Hf2Ni in C2/m by r2SCAN -> interband part of Im ε(ω) at a photon energy of 3 eV 14, interband part of Im ε(ω) at a photon energy of 5 eV 8.1